Simulation summary

Sb_Te in scandium tellurate (No. 136) was studied in HSE06 (remark: further charges may be stable), where its E(0/-) - E_VBM equals 0.32 eV and its E_CBM - E(0/-) equals 4.02 eV. Within r2SCAN, recoil-free γ-ray resonance absorption by tin-119 in Ir4Pr5Sn10 (No. 127) is found to have a ⟨δ⟩ relative to CaSnO3 or SnO2 of 1.86 mm/s. Within r2SCAN, AlAs4Ga6P3 (No. 160) is found to have a direction-averaged hole mass mh (harmonic mean) of 0.210 m_0. CaSc2S4 (Pnma) (at 300 K) was studied in r2SCAN, where its κ-weighted median phonon group velocity for transport along the least conductive direction equals 2.1 km s⁻¹ and its median lifetime of phonons carrying heat along the worst-conducting direction equals 5.8 ps. Within r2SCAN+SOC, AsCa2I (No. 156) (under +2.25% shear between [0001] and [1-100]) (remark: doubtful) is found to have a direction-averaged hole mass mh (harmonic mean) of 1.058 m_0. Within r2SCAN+U, O32V25 (No. 1) is found to have a me* along [101] of 5.0 m_0. Within r2SCAN with HSE06 band edges, O vacancy in Ge3O4 (P42/mbc) (site 8g at 0.33 0.83 0.25, in the growth that favours it most) (remark: further charges may be stable) is found to have a formation energy ΔEf with the Fermi level at the center of the bandgap of 1.74 eV. Within r2SCAN, GaS4SrY (No. 11) is found to have an Eg (r2SCAN, no SOC) of 2.06 eV. As measured, B2C3Th3 (P2/m) has a density of 9.94 g/cm³ (from unit cell). Within r2SCAN, B2C3Th3 (No. 10) is found to have a theoretical density of 9.66 g/cm3, an energy relative to competing phases of 4 meV/atom, an E_coh per atom of 7.17 eV/atom and a D(EF) of 0.30 per eV per atom. Within PBEsol, Ru2V3 (No. 123) is found to have a B0 of 262 GPa. Within r2SCAN with HSE06 band edges, Co on Sc's site in Sc4C3 (I-43d) (remark: further charges may be stable) is found to have a ZPL energy for electron capture by the -1 charge state of 0.64 eV, a lattice relaxation energy for electron capture by the -1 charge state of 0.16 eV, a mean phonon energy of the q → q − 1 electron-capture transition with q = -1 of 48 meV, a lower bound to the Huang-Rhys S factor for electron capture at a centre in charge state -1 of 3.3, a classical electron capture barrier ΔEb (initial charge -1) of 0.38 eV and a photoluminescence peak energy for radiative recombination of a conduction-band electron with the defect in charge state -1 of 0.49 eV. Al2B5InN8 (No. 156) was studied in rVV10, where its volume equals 11.3 A^3/atom. Within PBEsol, AsInPd5 (No. 123) is found to have a volume of 15.8 A^3/atom. Within PBEsol+DMFT, CoFeNiPd (No. 10) is found to have a largest long-lived d-shell local moment in the paramagnetic state of 2.586 μ_B and a highest instantaneous on-site magnetic moment of the d electrons of 2.797 μ_B. Within r2SCAN, CaGa3O7Y (No. 35) is found to have a mean net atomic charge of Ca from Bader analysis of 1.66 e, a mean net atomic charge of Y from Bader analysis of 2.31 e, a mean net atomic charge of Ga from Bader analysis of 1.88 e and a mean net atomic charge of O from Bader analysis of -1.37 e. Ag2In2LaSc2 (No. 166) was studied in r2SCAN, where its interband imaginary permittivity ε″ at 3 eV equals 10 and its interband imaginary permittivity ε″ at 5 eV equals 6.1. Within r2SCAN+rVV10, Ba2CuS5Sn (No. 36) is found to have a Ba 5p electron count per atom (filled states) of 6.0, an occupied Ba 5p band center relative to the Fermi level of -12.12 eV, a Cu 3d electron count per atom (filled states) of 9.5, an occupied Cu 3d band center relative to the Fermi level of -2.35 eV, a Sn 5s electron count per atom (filled states) of 1.2 and an occupied Sn 5s band center relative to the Fermi level of -8.01 eV. Within r2SCAN, CuHfZn2 (No. 63) is found to have a DOS at the Fermi level of 0.56 per eV per atom. Within r2SCAN+rVV10, La6RhS2Se3 (No. 12) is found to have a real relative permittivity (n² − k²) at 633 nm of 1.1 and an imaginary dielectric function ε2(633 nm) of 4.2. Sc2CuAg (P4/mmm) was studied in r2SCAN, where its formation energy from the elements equals -0.28 eV/atom. CrNiP (No. 189) was studied in r2SCAN, where its principal EFG component Vzz at the Cr site equals 1.01 ×10²¹ V/m², its Cr-site field-gradient asymmetry parameter equals 0.46, its magnitude of e²qQ/h at the Cr site equals 3.67 MHz, its position of the highest-frequency peak in the chromium NQR spectrum equals 1.90 MHz, its principal EFG component Vzz at the Ni site equals 1.21 ×10²¹ V/m² and its Ni-site field-gradient asymmetry parameter equals 0.21. Within r2SCAN, B4Ti2V (No. 71) is found to have a principal EFG component Vzz at the Ti site of -1.56 ×10²¹ V/m², a Ti-site field-gradient asymmetry parameter of 0.44, a magnitude of e²qQ/h at the Ti site of 9.30 MHz, a position of the highest-frequency peak in the titanium NQR spectrum of 1.95 MHz, a principal EFG component Vzz at the V site of -3.69 ×10²¹ V/m² and a V-site field-gradient asymmetry parameter of 0.87. Within r2SCAN+rVV10, K2Zn2AsP (P-6m2) is found to have a mean net atomic charge of K from Bader analysis of 0.76 e, a mean net atomic charge of Zn from Bader analysis of 0.40 e, a mean net atomic charge of As from Bader analysis of -1.12 e and a mean net atomic charge of P from Bader analysis of -1.21 e. C6H4Cl3CsN2O3 (P21/m) was studied in r2SCAN+rVV10 shifted to the HSE06 gap, where its refractive index n (λ → ∞) equals 1.77, its optical dielectric constant equals 3.14, its optical constant n at 589 nm equals 1.81, its optical birefringence (λ → ∞) equals 0.262, its birefringence (λ = 589 nm) equals 0.296 and its constringence equals 25.